Simulation summary

Within HSE, Li2NpS6Sc2 [#12] is found to have a calculated least direct gap of 2.88 eV.
Within r²SCAN, Hg2ZnS3 [P3m1] is found to have a calculated least direct gap of 0.38 eV and a calculated band gap with spin-orbit coupling of 0.35 eV.
C9H9N3O6RbS2V [#2] was studied in HSE, where its calculated least direct gap equals 2.71 eV and its calculated band gap with spin-orbit coupling equals 2.71 eV.
Na3Rh2USe6 [C2/m] was studied in HSE, where its calculated least direct gap equals 0.54 eV.
CdCu2SSnTe3 [#8] was studied in r²SCAN+rVV10, where its calculated least direct gap equals 0.21 eV and its calculated band gap with spin-orbit coupling equals 0.10 eV.
B2KNbO6 [#31] was studied in HSE06+D3, where its calculated least direct gap equals 5.29 eV, its calculated band gap with spin-orbit coupling equals 5.04 eV, its density equals 3.15 g/cm³ and its energy above competing phases equals 29 meV/atom.
Ba2MnSe3 [#63] was studied in HSE, where its calculated least direct gap equals 2.51 eV.
rock-salt BaSe [#225] (on the r2SCAN+rVV10 structure) was studied in HISS, where its calculated least direct gap equals 3.35 eV. As measured, BaSe (Fm-3m) has a smallest direct gap of 3.66 eV (NaCl type, single crystal, 2 K, direct gap at X point).